Calculated properties

At the PBEsol level, KPrS2 in R-3m, #166 (+1.6% isotropic strain within the (0001) plane) shows a calculated Eg of 0.00 eV.